Computed values

formula & space group & system & method & lowest optical phonon at the zone centre (negative if imaginary) [cm⁻¹] \\
\hline
ZrSn$_2$S$_2$Se$_4$ & C2/m, #12 & - & r2SCAN+D3(BJ) & 29.79 \\
B2 RuAl & Pm-3m & +1.5% biaxial strain in the (110) plane & hybrid DFT (HSE06) & 286.0 \\
Ti$_3$SSe$_5$ & P3m1, #156 & - & rVV10 & 24.69 \\
SiSe2 & P-3m1 & on the lattice of SiS2 & rVV10 & 137.1 \\
B2 FeSi & - & +1% equibiaxial strain in (110) & hybrid DFT (HSE06) & 292.7 \\
intermetallic PtPdCd & C2/m, #12 & - & DFT (r2SCAN) & 83.67 \\
CdSiPBi & I2$_1$2$_1$2$_1$, #24 & - & PET-OMat-S (machine-learned potential) & 30.02 \\
lutetium copper germanide (LuCuGe) & P6$_3$mc, #186 & - & DFT (PBEsol) & 101.7 \\